Crystal; Space group; System; Theory; Lattice thermal conductivity [W/(m K)]; Isotopically pure lattice thermal conductivity [W/(m K)]; Lattice thermal conductivity in 100 nm grains [W/(m K)]; Lattice thermal diffusivity [mm²/s]; Isochoric heat capacity [MJ/(m³ K)]; Heat capacity weighted anharmonic linewidth percent of frequency
La4MgSi3O13; P63; at 300 K; DFT-r2SCAN; 1.7; 1.7; 1.4; 0.73; 2.29; 3.6